ZrTiSe2Te2 (P3m1), at 1.5 GPa; PBEsol+DMFT; γ_el: 4.710 mJ/(mol K²)
paramontroseite VO₂ (Pnma, orthorhombic), +2.4% biaxial strain in the (010) plane, other dimensions held; PBEsol+DMFT; γ_el: 29.964 mJ/(mol K²)
Ir4CoAl5 (P4/mmm); PBEsol+DMFT; γ_el: 7.29 mJ/(mol K²)
NiSeO₂ (P1, triclinic); r2SCAN+U; phonon contribution to the entropy (T = 100 K): 32.0 J/(mol K); phonon contribution to the entropy (T = 200 K): 70.4 J/(mol K); phonon contribution to the entropy (T = 298 K): 100.4 J/(mol K); phonon contribution to the entropy (T = 600 K): 162.0 J/(mol K); phonon contribution to the entropy (T = 1000 K): 211.2 J/(mol K)